Computed values

| Compound | Space group | Case | Method | Remark | Result |
|---|---|---|---|---|---|
| CoSc7Cl12 | R-3 | electrons | HSE06 with spin–orbit coupling | The electrons are so heavy that they may hop rather than move in bands, which the calculation assumes | highest power factor over relaxation time (300 K) 3.9 ×10¹⁰ W/(m K² s); highest power factor over relaxation time (600 K) 3.5 ×10¹⁰ W/(m K² s); highest power factor over relaxation time (900 K) 2.5 ×10¹⁰ W/(m K² s) |
| defect chalcopyrite CdIn₂Te₄ | - | valence-band holes | r2SCAN with spin–orbit coupling | - | highest power factor over relaxation time (with a coefficient of at least 100 microvolt per K, 300 K) 6.0 ×10¹⁰ W/(m K² s) |
| Pt(SO₄)₂ | C2/m | electrons as charge carriers | r2SCAN with spin–orbit coupling | - | highest power factor over relaxation time (300 K) 6.7 ×10¹⁰ W/(m K² s); highest power factor over relaxation time (600 K) 11 ×10¹⁰ W/(m K² s); highest power factor over relaxation time (900 K) 12 ×10¹⁰ W/(m K² s) |
| LiBeAs | P4/nmm | electrons as charge carriers | HSE06 with spin–orbit coupling | - | highest power factor over relaxation time (with a coefficient of at least 100 microvolt per K, 300 K) 4.4 ×10¹⁰ W/(m K² s) |
| Dy₂O₃ | Ia3̄ | electrons as charge carriers | r2SCAN with spin–orbit coupling | - | highest power factor over relaxation time (300 K) 2.8 ×10¹⁰ W/(m K² s); highest power factor over relaxation time (600 K) 7.7 ×10¹⁰ W/(m K² s); highest power factor over relaxation time (900 K) 13 ×10¹⁰ W/(m K² s) |
| Ba₂Zn₂O₂TeSe | P3m1 | electrons as charge carriers | HSE06 with spin–orbit coupling | - | highest power factor over relaxation time (300 K) 3.3 ×10¹⁰ W/(m K² s); highest power factor over relaxation time (600 K) 8.0 ×10¹⁰ W/(m K² s); highest power factor over relaxation time (900 K) 12 ×10¹⁰ W/(m K² s) |
| BiSiTe₃ | R3̄ | electrons as charge carriers | HSE06 with spin–orbit coupling | - | highest power factor over relaxation time (300 K) 3.2 ×10¹⁰ W/(m K² s); highest power factor over relaxation time (600 K) 11 ×10¹⁰ W/(m K² s); highest power factor over relaxation time (900 K) 19 ×10¹⁰ W/(m K² s) |
| Pb9TiO11 | P4 | electrons | HSE06 with spin–orbit coupling | - | highest power factor over relaxation time (with a coefficient of at least 100 microvolt per K, 300 K) 4.8 ×10¹⁰ W/(m K² s) |
| CsHSeO₄ | P2₁/c | electrons as charge carriers | r2SCAN with spin–orbit coupling | - | highest power factor over relaxation time (300 K) 3.1 ×10¹⁰ W/(m K² s); highest power factor over relaxation time (600 K) 8.4 ×10¹⁰ W/(m K² s); highest power factor over relaxation time (900 K) 14 ×10¹⁰ W/(m K² s) |
| Ba2CaMgAl2F14 | C2/c | electrons | HSE06 with spin–orbit coupling | - | highest power factor over relaxation time (300 K) 2.9 ×10¹⁰ W/(m K² s); highest power factor over relaxation time (600 K) 8.3 ×10¹⁰ W/(m K² s); highest power factor over relaxation time (900 K) 14 ×10¹⁰ W/(m K² s) |
| C-type Sc₂O₃ | - | valence-band holes | r2SCAN with spin–orbit coupling | - | highest power factor over relaxation time (300 K) 20 ×10¹⁰ W/(m K² s); highest power factor over relaxation time (600 K) 24 ×10¹⁰ W/(m K² s); highest power factor over relaxation time (900 K) 25 ×10¹⁰ W/(m K² s) |
| C6H4Cu2N4S2 | P21/c | holes | r2SCAN with spin–orbit coupling | The undoped crystal's own electrons and holes change the coefficient by 10 μV/K or more up to 10¹⁹ per cm³ at 900 K, and the second set's often at heavier doping and lower temperature too. Those values hang on the gap, and on giving electrons and holes the same relaxation time. r2SCAN usually makes a gap too narrow. HSE06 gives these bands a gap of 2.05 eV | highest power factor over relaxation time (300 K) 13 ×10¹⁰ W/(m K² s); highest power factor over relaxation time (600 K) 30 ×10¹⁰ W/(m K² s); highest power factor over relaxation time (900 K) 39 ×10¹⁰ W/(m K² s) |